First-principles data

Hf2Zr2N3 (R3m, no. 160), +1.6% strain along [0001], no Poisson relaxation by r2SCAN => mean density of states in a window of roughly ±0.2 eV centred on E_F 0.632 states/eV per atom, strain energy 4.007 meV per atom, uniaxial normal stress (compression negative) 6.128 GPa
NiSbSn (R-3m, no. 166), (0001) plane strained biaxially by -1% by r2SCAN => mean density of states in a window of roughly ±0.2 eV centred on E_F 0.497 states/eV per atom, strain energy 0.396 meV per atom, average in-plane stress (σ_xx + σ_yy)/2 (tensile > 0) -0.274 GPa
TiV2C2 (Immm, no. 71) by WC => mean density of states in a window of roughly ±0.2 eV centred on E_F 0.403 states/eV per atom
Pt2PdSe6 (P-31m, no. 162), +1.5% shear, axes [11-20] and [1-100] by r2SCAN+D3(BJ)-ATM => mean density of states in a window of roughly ±0.2 eV centred on E_F 0.237 states/eV per atom, strain energy 0.814 meV per atom, τ_shear 0.842 GPa
Ti2WAl2 (C2/m, no. 12), pressurized to 5 GPa by r2SCAN => mean density of states in a window of roughly ±0.2 eV centred on E_F 0.641 states/eV per atom
NbRu2Cu (P4/mmm, no. 123), at the lattice parameters of NbRu2Pt by SCAN+rVV10 => mean density of states in a window of roughly ±0.2 eV centred on E_F 0.871 states/eV per atom, average Fermi velocity 3.669 10⁵ m/s
ZrFeH (Pmma, no. 51) by HSE06 => mean density of states in a window of roughly ±0.2 eV centred on E_F 0.259 states/eV per atom, spin polarization near the Fermi level 18.81 %, largest on-site spin moment 1.869 Bohr magnetons
Nb3S (Pm-3n) by HSE06 => mean density of states in a window of roughly ±0.2 eV centred on E_F 0.494 states/eV per atom
B2 CoGa (Pm-3m), +1.5% biaxial strain in the (111) plane, other dimensions held by AM05 => mean density of states in a window of roughly ±0.2 eV centred on E_F 0.730 states/eV per atom, average Fermi velocity 2.609 10⁵ m/s, strain energy 7.470 meV per atom, average in-plane stress (σ_xx + σ_yy)/2 (tensile > 0) 6.689 GPa
ScHfZr3 (Cm, no. 8), (001) plane strained biaxially by +0.8% by r2SCAN+rVV10+SOC => mean density of states in a window of roughly ±0.2 eV centred on E_F 1.418 states/eV per atom
LaCo2Zn5 (Immm), (010) surface, 7.2 Å film by BEEF-vdW (remark: doubtful) => mean density of states in a window of roughly ±0.2 eV centred on E_F 0.594 states/eV per atom
CaNi4AsP2 (P4/mmm, no. 123) by r2SCAN => mean density of states in a window of roughly ±0.2 eV centred on E_F 0.594 states/eV per atom